DFT results

Cs3CeU2S6 in C2/m, monoclinic
functional: r2SCAN+rVV10
net magnetic moment μ: 0.00 μ_B/atom

BiCdS2Cl in Pnma, orthorhombic
functional: r2SCAN shifted to the HSE06 gap with spin–orbit coupling
n(0): 2.77
ion-clamped dielectric constant: 7.65
n(589 nm): 3.13
double refraction at long wavelengths: 0.270
refractive-index anisotropy at 589 nm: 0.464
E_onset (direct absorption, α = 1/μm): 2.41 eV

pilsenite (Bi4Te3)
functional: r2SCAN+rVV10
average phonon frequency ⟨ω⟩: 79 cm⁻¹
Θ_D from the first moment of the phonon DOS: 151 K
largest phonon DOS gap: 0 cm⁻¹
ZPE: 14.7 meV/atom
isochoric specific heat capacity (298 K): 0.141 J/(g K)

Ti2VO4 in Fdd2, orthorhombic
functional: Boltzmann equation in r2SCAN+U
relative coherence contribution to the lattice thermal conductivity at 300 K (r2SCAN+U): 4.47 %
mean relative phonon linewidth at 300 K (r2SCAN+U): 1.3 %

BaAg3In in I4mm, tetragonal
functional: r2SCAN meta-GGA
enthalpy of formation: -0.25 eV per atom

ordered Ba0.8Ca0.2Te in I4/mmm, tetragonal, +2.4% biaxial strain in the (110) plane
functional: rev-vdW-DF2
volume: 43.2 Å³/atom

KCd4SbP2 in R-3m, rhombohedral
functional: r2SCAN+rVV10
E_above_hull: 4 meV/atom
cohesive energy per atom: 2.29 eV per atom
ρ_calc: 5.35 g/cm3
formation energy with SOC: -0.269 eV per atom

Cu2Ag5Au4 in P2/m, monoclinic
functional: r2SCAN meta-GGA
average QTAIM atomic volume of Cu: 11.2 Å3
average QTAIM atomic volume of Ag: 17.0 Å3
average QTAIM atomic volume of Au: 19.2 Å3

CsCl-type ruthenium monosilicide in Pm-3m, cubic
functional: vdW-DF-cx
D(E) averaged from about 0.2 eV below to about 0.2 eV above E_F: 0.113 states/eV per atom

PtGe3S4 in Pmmm
functional: DFT (PBEsol)
ρ_calc: 6.380 g/cm3
mean nearest-neighbour (NN) spacing: 2.553 Å
lattice parameter along the a axis: 3.698 Å
b lattice parameter: 5.222 Å
unit cell dimension c: 7.293 Å
mean Pt-site bond distance (CN = 6): 2.526 Å

BaNiSi3 in Cmcm, orthorhombic
functional: r2SCAN meta-GGA
elastic constant C11: 160 GPa
elastic constant C12: 53.2 GPa
elastic constant C13: 37.3 GPa
elastic constant C22: 113 GPa
elastic constant C23: 57.8 GPa
elastic constant C33: 147 GPa

BiCr3(BO3)4 in R32, rhombohedral, at 300 K
functional: r2SCAN+U
median mean free path of heat carriers: 23 nm
median group speed of heat-conducting phonon modes: 2.8 km/s
median phonon lifetime (heat-carrying modes): 11 ps

HfRh0.5Co0.5 in Pm-3m, random alloy
functional: r2SCAN meta-GGA
mixing enthalpy ΔH_mix: 1.5 meV/atom
ΔH_mix/[x(1 − x)]: 0.012 eV per shared site
net magnetic spin moment μ_spin: 0.39 μ_B/atom
ρ_calc: 12.93 g/cm3
relative volume deviation from Vegard's law: 0.6 %

amorphous Nb76Ta13W11 oxide
functional: r2SCAN+rVV10
remark: a learned potential made the glass; the cells have voids
harmonic specific heat at 100 K: 0.182 J/(g K)
harmonic specific heat at 150 K: 0.269 J/(g K)
harmonic specific heat at 200 K: 0.334 J/(g K)
harmonic specific heat at 250 K: 0.384 J/(g K)
harmonic specific heat at 300 K: 0.421 J/(g K)
harmonic specific heat at 400 K: 0.471 J/(g K)

ordered HgS0.5Te0.5 in P-4m2, tetragonal, +2% biaxial strain in the (001) plane
functional: DFT (PBEsol)
lowest ω_opt(Γ) (< 0 if imaginary): 20.08 cm⁻¹

La6CoRuSn2 in I4/mmm, tetragonal
functional: r2SCAN meta-GGA
unscreened intraband plasma energy: 3.90 eV
lowest unscreened intraband plasma energy over electric-field directions: 3.78 eV
position of the lowest plasmon resonance: 11.30 eV
solar absorptance α_s (opaque): 46 %
luminous transmittance of a 10 nm thick film: 26 %
spectral extent of optical hyperbolicity: 0.00 eV